DFT results

We ran r2SCAN+rVV10 on BaMgSi (P4/nmm) and found that its volume of the unit cell is 167.9 Å³, its number of formula units Z is 2 and its volume per atom is 27.98 Å³.

When ScInAl2O6 (R3) is calculated with MACE-MPA-0 (machine-learned potential), the volume of the unit cell (hexagonal axes) is 317.9 Å³ and the number of formula units Z is 3.

When orthorhombic HgLi2O4Si (Pnma, orthorhombic) is calculated with DFT (r2SCAN), the volume of the unit cell (32 atoms) is 360.0 Å³ and the volume per atom is 11.25 Å³.

When monoclinic Rb3Sc3Se10Sn2 (C2/m, monoclinic) is calculated with r2SCAN+rVV10, the volume of the unit cell is 1077 Å³ and the number of formula units Z is 2.